DFT results

* Au2B2SeS3 in C2, electrons: r²SCAN+SOC maximum PF/τ at 300 K with a Seebeck coefficient of at least 100 μV/K in magnitude 2.1 ×10¹⁰ W/(m K² s)
* Co9Si4B2 in I-42m: DFT-r2SCAN μ_0M_s 0.50 T, spin polarization at the Fermi level 17 %
* Ti3SiN2 in P6_3/mmc: DFT-r2SCAN density of states at the Fermi level 0.39 per eV per atom
* scheelite-type ScLiF4: DFT-r2SCAN (remark: without LO-TO splitting) highest Γ-point phonon frequency 528 cm⁻¹